* NH4Gd(C2O4)2·H2O (#13): r2SCAN+rVV10 44 component of the elastic stiffness tensor in Voigt notation 13.6 GPa, 55 component of the elastic stiffness tensor in Voigt notation 42.3 GPa, 66 component of the elastic stiffness tensor in Voigt notation 11.6 GPa, 15 component of the elastic stiffness tensor in Voigt notation 12.0 GPa, 25 component of the elastic stiffness tensor in Voigt notation 6.1 GPa, 35 component of the elastic stiffness tensor in Voigt notation 1.2 GPa
* KLaPdO3 (#12): r²SCAN rigidity modulus 42.9 GPa, E-modulus 109 GPa, transverse contraction ratio 0.27, D_calc 5.74 g/cm3, inverse volume compressibility 67.8 GPa, universal anisotropy index A^U 1.8